1. Cs2Au2TiTe4 (C222): r2SCAN+rVV10 isochoric heat capacity (50 K) 133.2 J/(mol K), isochoric heat capacity (100 K) 184.5 J/(mol K), isochoric heat capacity (200 K) 211.5 J/(mol K), isochoric heat capacity (298 K) 217.8 J/(mol K), isochoric heat capacity (600 K) 223.2 J/(mol K), isochoric heat capacity (1000 K) 224.1 J/(mol K)
2. FeSn3 (Cmce): DFT (r2SCAN) energy above hull 160 meV/atom, cohesive energy 3.45 eV/atom, states at Fermi level 0.41 per eV per atom, unenhanced Sommerfeld coefficient 3.88 mJ/(mol K²), density 7.49 g/cm³, formation energy with spin-orbit coupling 0.162 eV/atom